Task: estimate the MACE-MPA-0 (machine-learned potential) result for GaInO$_3$ (No. 161).
Answer: unit cell volume (hexagonal axes) 342.9 Å³ and number of formula units Z 6